Computed values

Calculations on a neutral Ni vacancy in CaNi4Sn2 [I4/mcm] (Ni-rich) with r2SCAN yield a formation energy before relaxation of 0.63 eV and a change in net magnetisation of 0.0 μB.